First-principles data

At the r2SCAN+rVV10 and HSE06 level, Ba3GdInS6 [R-3c] shows a maximum polar LO phonon wavenumber of 306 cm-1.

At the MACE-MPA-0 (machine-learned potential) level, Ti2La2SiO9 [C2/m, no. 12] shows a formation energy per atom of -3.40 eV atom⁻¹.